lithium vanadyl phosphate [Pnma] by r2SCAN meta-GGA → density 3.35 g/cm³, energy above the lowest-energy combination of other phases -34 meV atom⁻¹, atomisation energy per atom 5.56 eV atom⁻¹
barium metaplumbate [Pnma] by r2SCAN meta-GGA → density 8.25 g/cm³, energy above the lowest-energy combination of other phases -30 meV atom⁻¹, atomisation energy per atom 4.59 eV atom⁻¹; vs measured: BaPbO3 (perovskite, Pm-3m): density = 8.3 g/cm³